Computed values

Crystal  Symmetry  Functional  Result
2H-barium manganite  P6₃/mmc, No. 194  r2SCAN + SOC  Mn orbital moment for magnetization along the c axis -0.011 Bohr magnetons; Mn orbital moment for magnetization along the b axis -0.012 Bohr magnetons
ZrFeRh4Zn2  P4/mmm  r2SCAN + SOC  Zr orbital moment for magnetization along the c axis -0.001 Bohr magnetons; local orbital moment on Zr for spin quantisation along the a axis -0.003 Bohr magnetons
CoNi₆Pd  P4/mmm, No. 123  r2SCAN + SOC  Co orbital moment for magnetization along the c axis 0.079 Bohr magnetons; local orbital moment on Co for spin quantisation along the a axis 0.077 Bohr magnetons
ScNiRu₂C  P4/mmm, No. 123  r2SCAN + SOC  Sc orbital moment for magnetization along the c axis -0.002 Bohr magnetons; local orbital moment on Sc for spin quantisation along the a axis -0.001 Bohr magnetons
Mg₂Co₃Sb  R3̄m, No. 166  r2SCAN + SOC  Co orbital moment for magnetization along the c axis 0.091 Bohr magnetons; local orbital moment on Co for spin quantisation along the a axis 0.067 Bohr magnetons
NbNi9Cu2  P4/mmm  r2SCAN + SOC  Cu orbital moment for magnetization along the c axis 0.004 Bohr magnetons; local orbital moment on Cu for spin quantisation along the a axis 0.004 Bohr magnetons
ScZrCoNi  F4̄3m, No. 216  r2SCAN + SOC  Zr orbital moment for magnetization along the c axis -0.003 Bohr magnetons; Co orbital moment for magnetization along the c axis 0.047 Bohr magnetons
Sc₂FeCuC  P4/mmm, No. 123  r2SCAN + SOC  Cu orbital moment for magnetization along the c axis -0.003 Bohr magnetons; local orbital moment on Cu for spin quantisation along the a axis -0.001 Bohr magnetons
NbRhSb  F-43m  r2SCAN + SOC  local orbital moment on Nb for spin quantisation along the a axis -0.024 Bohr magnetons
VFe₂Pd₅  Pbam, No. 55  r2SCAN + SOC  V orbital moment for magnetization along the b axis -0.012 Bohr magnetons
Ba₂Ag₂F₇  C2/m, No. 12  r2SCAN + SOC  orbital moment of Ag with magnetisation in the [−0.57 0 1] direction 0.035 Bohr magnetons; Ag orbital moment for magnetization along the b axis 0.045 Bohr magnetons
Sr₃Ti₂VO₈  P3̄m1, No. 164  r2SCAN + SOC  local orbital moment on V for spin quantisation along the a axis -0.025 Bohr magnetons
CaPbVCl6  P-31c  r2SCAN + SOC  V orbital moment for magnetization along the c axis -0.034 Bohr magnetons; orbital moment μL of V with magnetisation parallel to [1 1̄ 0] -0.033 Bohr magnetons
V₄Pd₅Pt₄  I4/m, No. 87  r2SCAN + SOC  V orbital moment for magnetization along the c axis 0.043 Bohr magnetons; local orbital moment on Pt for spin quantisation along the a axis -0.015 Bohr magnetons